Simulation summary

compound; space group; theory; result
niobium cobalt boride (NbCo2B4); Immm, no. 71; PET-OMat-S (machine-learned potential); "volume of the conventional unit cell 119.8 Å³; number of atoms in the cell 14"
NbTaC; P3m1; DFT (PBE); "volume of the conventional unit cell 42.21 Å³; number of atoms in the cell 3"
Pt-Cu-Zn compound Pt2Cu2Zn; R-3m, no. 166; PET-OMat-S (machine-learned potential); "volume of the conventional unit cell (hexagonal axes) 209.6 Å³; number of atoms in the cell 15; volume per atom 13.98 Å³"
lithium cadmium gallium telluride (LiCd2GaTe4); I-4, no. 82; DFT (PBEsol); volume of the conventional unit cell (16 atoms) 504.5 Å³
GaBAs2; R3m, no. 160; DFT (PBE); "volume of the conventional unit cell (hexagonal axes) 224.1 Å³; number of atoms in the cell 12"
BaMgAsH; P3m1, no. 156; PET-MAD-S 1.6 (machine-learned potential); volume of the conventional unit cell (Z = 1) 90.46 Å³
titanium tungsten germanide (Ti2WGe2); P4/mbm, no. 127; SOGGA; volume of the conventional unit cell (10 atoms) 150.8 Å³
sodium niobium oxide (NaNbO2); P6_3/mmc, no. 194; SevenNet-0 (machine-learned potential); "volume of the conventional unit cell (8 atoms) 90.23 Å³; volume per atom 11.28 Å³"
Pd-Ni-Sn compound Pd6NiSn; P4/mmm, no. 123; DFT (r2SCAN); volume of the conventional unit cell (Z = 1) 120.1 Å³
molybdenum triselenide; Cmcm, no. 63; DFT (LDA); "volume of the conventional unit cell 372.1 Å³; number of formula units Z 4"
Bi2Se2Te; Immm, no. 71; r2SCAN+D3(BJ); volume of the conventional unit cell (10 atoms) 334.9 Å³
cubic perovskite caesium lead bromide; -; DFT (r2SCAN); "volume of the conventional unit cell 207.3 Å³; number of atoms in the cell 5; volume per atom 41.47 Å³"